We ran DFT-LDA on Nb<sub>2</sub>Co<sub>3</sub>NiSi<sub>4</sub> (#115) and found that its unit cell volume (10 atoms) is 122.4 Å³.
We ran r²SCAN on MgZnTe2 (F-43m) and found that its unit cell volume is 1994 Å³ and its number of formula units Z is 16.
When LiIrGe2O6 (R3) is calculated with MACE-MPA-0 (machine-learned potential), the unit cell volume (hexagonal axes, Z = 3) is 301.3 Å³ and the volume per atom is 10.04 Å³.
When MgHg<sub>3</sub>S<sub>2</sub>Se<sub>2</sub> (#160) is calculated with GGA-PBEsol, the cell volume V (hexagonal axes) is 635.2 Å³, the number of formula units Z is 3 and the volume per atom is 26.47 Å³.
We ran r²SCAN on ZrRhCu<sub>2</sub> (#139) and found that its cell volume V (Z = 2) is 115.5 Å³.
When Y<sub>3</sub>RhGa<sub>3</sub>Sn<sub>2</sub> (#189) is calculated with r²SCAN, the volume of the unit cell (Z = 1) is 195.8 Å³.
We ran HSE on HgSiTe (#31) and found that its unit cell volume is 177.7 Å³ and its number of atoms in the cell is 6.
When Ta2Nb (P-3m1) is calculated with PET-MAD-S 1.6 (machine-learned potential), the unit cell volume is 54.67 Å³ and the number of atoms in the cell is 3.
When Sn<sub>2</sub>CuIn<sub>2</sub> (#12) is calculated with GGA-PBEsol, the unit cell volume is 228.9 Å³, the number of formula units Z is 2 and the volume per atom is 22.89 Å³.
When WTeMo<sub>2</sub>O<sub>12</sub> (#44) is calculated with PET-MAD-S 1.6 (machine-learned potential), the volume of the unit cell is 437.9 Å³ and the number of atoms in the cell is 32.
We ran HSE on AcGaO<sub>3</sub> (#167) and found that its conventional cell volume (hexagonal axes) is 367.5 Å³ and its number of formula units Z is 6.
When ordered Cs<sub>0.5</sub>Na<sub>0.5</sub>Cl (#63) is calculated with GGA-PBE, the conventional cell volume (16 atoms) is 517.8 Å³ and the volume per atom is 32.36 Å³.
We ran GGA-PBE on Ge<sub>2</sub>SnSe<sub>2</sub>Te (#139) and found that its cell volume (Z = 2) is 324.5 Å³.
When BaMg<sub>3</sub>Ga<sub>2</sub>Ge<sub>2</sub>O<sub>10</sub>Cl<sub>2</sub> (#2) is calculated with HSE, the unit cell volume is 559.2 Å³ and the number of atoms in the cell is 40.
We ran r²SCAN on TaNb<sub>3</sub>PN<sub>3</sub> (#6) and found that its volume of the conventional unit cell is 96.89 Å³, its number of formula units Z is 1 and its volume per atom is 12.11 Å³.
When Rb<sub>3</sub>NpPu<sub>2</sub>Se<sub>6</sub> (#12) is calculated with r2SCAN+rVV10, the cell volume (24 atoms) is 764.2 Å³.